First-principles data

We ran r²SCAN on Ag4As2Ca (space group R-3m) and found that its resistivity–mean free path product along the worst axis is 95.6 ×10⁻¹⁶ Ω m².
When Ga3Mg2Zn (space group Fmmm) is calculated with r²SCAN, the resistivity–mean free path product along the worst axis is 13.6 ×10⁻¹⁶ Ω m².